Calculated properties

Ag4HfMg (space group Cmmm) was studied in SevenNet-l3i5 (machine-learned potential), where its incompressibility equals 90 GPa.
Within r2SCAN+rVV10 shifted to the HSE06 gap, MgAg3Rb3Br8 (space group R-3m) is found to have a threshold energy for direct absorption of 1 per micrometer of 4.58 eV, a theoretical energy difference ΔE (absorption onset minus band gap) of 0.81 eV, a threshold energy for direct absorption of 10 per micrometer of 5.51 eV, an α_dir(589 nm) of 0.00 per μm and a theoretical maximum power conversion efficiency of a 0.5 μm thick solar cell from direct absorption of 0.0 %.
Ca2YSe3 (space group Immm) was studied in r2SCAN+rVV10, where its plasma energy ħω_p equals 3.72 eV, its rms electron group velocity at EF equals 6.65 ×10⁵ m/s, its resistivity–mean free path product (ρλ) equals 24.5 ×10⁻¹⁶ Ω m², its lowest free-carrier plasma energy equals 3.46 eV, its maximum Drude plasma frequency equals 3.91 eV and its ρλ along the most favorable axis equals 23.1 ×10⁻¹⁶ Ω m².
Within r2SCAN, CuHfSiAs (space group P4/nmm) is found to have a work of adhesion Wad on Zn(0001) (r2SCAN) of 1.15 J/m², a r2SCAN interface energy with Zn(0001) of 0.61 J/m² and a Wad/W_coh with Zn(0001) (r2SCAN) of 1.473.
Al4Au3Y2Ge (space group P-4m2) was studied in r2SCAN, where its 450 nm reflectance equals 52 %, its 550 nm reflectance equals 51 %, its 633 nm reflectance equals 49 % and its 650 nm reflectance equals 50 %.
Within r2SCAN, Sc6CuSe3S2 (space group C2/m) is found to have an elastic constant C11 of 156 GPa, an elastic constant C12 of 44.5 GPa, an elastic constant C13 of 55.3 GPa, an elastic constant C22 of 157 GPa, an elastic constant C23 of 56.9 GPa and an elastic constant C33 of 142 GPa.
Within r2SCAN + SOC, C6H6S6 (space group P21/c) is found to have an energy separation of the spin-split valence bands of 0.00 meV, a VB spin-splitting coefficient α of 0.00 eV Å, a spin splitting ΔCB of 0.00 meV and a spin-splitting parameter α of the conduction band of 0.00 eV Å.
InCu2Mg6 (space group Immm) was studied in r2SCAN, where its density of electronic states at εF equals 0.31 per eV per atom.
LaIn2 (space group Imma) was studied in r2SCAN, where its root-mean-square displacement of La along one axis at 298 K equals 0.094 Å and its root-mean-square displacement of In along one axis at 298 K equals 0.110 Å.
KTlInF7 (space group Amm2) was studied in SevenNet-l3i5 (machine-learned potential), where its atomic volume equals 16.6 Å^3/atom.
Within HSE06, PaTl2I2Cl4 (space group C2/m) is found to have a theoretical Eg of 3.09 eV.
CrMgSc2C (space group P4/mmm) was studied in r2SCAN, where its saturation magnetic polarisation Js equals 0.29 T and its spin polarization at EF equals -36 %.
Within SOGGA, AlAgZr (space group P-6m2) (-1.5% uniaxial strain along [0001]) is found to have a lowest Γ-point phonon frequency excluding acoustic modes (imaginary reported as negative) of 110.1 cm⁻¹.
Within r2SCAN, amorphous Fe63Zr20P17 (remark: a learned potential made the glass) is found to have a material density of 6.94 g/cc.
La2CoZnN (space group P4/mmm) was studied in r2SCAN, where its net magnetic moment μ equals 0.33 μB/atom.
Within r2SCAN+rVV10 with independent particles and HSE06's gap, where absorption reaches 1 per μm, Ge5As4P25 (space group C2) is found to have a photon energy at which the absorption coefficient reaches 1 μm⁻¹ of 0.90 eV.
Within SevenNet-l3i5 (machine-learned potential), NiW3Zr2 (space group C2) (at 8 GPa) is found to have an atomic volume of 16.7 Å^3/atom.
Within r2SCAN, ordered TaGa1.5Al1.5 (space group P-4m2) is found to have a resistivity–mean free path product along the worst axis of 74.4 ×10⁻¹⁶ Ω m².
Within HSE06, FeSn3P6O24 (space group R3) is found to have a maximum absolute local magnetic moment on Fe (atomic-sphere integration) of 4.06 Bohr magnetons and a maximum absolute local magnetic moment on O (atomic-sphere integration) of 0.37 Bohr magnetons.
AuAgLi2P4 (space group P1) (2 + 2 superlattice) was studied in PBEsol, where its D_calc equals 5.376 g/cc, its mean nearest-neighbour distance equals 2.337 Å, its lattice parameter along the a axis equals 5.656 Å, its b equals 5.658 Å, its lattice parameter c equals 9.077 Å and its average distance between Au and its 2 nearest neighbours equals 2.372 Å.
Within r2SCAN, Sn4Cu9Ba (space group I4/mcm) is found to have a theoretical Eg of 0.00 eV.
Within r2SCAN+D3(BJ), Pt4TaS7Se3 (space group P3m1) is found to have a lattice parameter along the a axis of 3.559 Å, a lattice parameter c of 27.05 Å, a D_calc of 7.963 g/cc, a mean nearest-neighbour distance of 2.432 Å, a shortest Se nearest-neighbour distance of 2.472 Å and a maximum first-shell Se–neighbour separation r_max of 2.613 Å.
sodium cadmium phosphate (space group I-4) was studied in r2SCAN+D3(BJ), where its direction-averaged optical dielectric constant equals 2.455, its static refractive index n(0) averaged over directions equals 1.567 and its refractive index difference ne − no equals 0.001.
sodium scandium diphosphate (space group P2_1/c) was studied in r2SCAN, where its energy offset between the first and second valence bands equals 0.00 eV.